formula; symmetry; system; method; result
W2Ni3Si; No. 166; -; r2SCAN; "G 162 GPa; E 411 GPa"
Sr2CaNP; Imma; on the lattice of Sr2CaNAs; r2SCAN; effective mass of electrons 0.25 m_e